Simulation summary

With r²SCAN+rVV10, we obtain for Br9 Cs1 Rb2 Sb2 (P-3m1, no. 164) (remark: has imaginary modes) a most imaginary phonon frequency of -24 cm-1 and a highest phonon frequency of 216 cm-1.
Calculations on Ca1 P2 Sn2 (P6_3/mmc, no. 194) with r²SCAN+rVV10 (remark: has imaginary modes) yield a most imaginary phonon frequency of -13 cm-1 and a highest phonon frequency of 333 cm-1.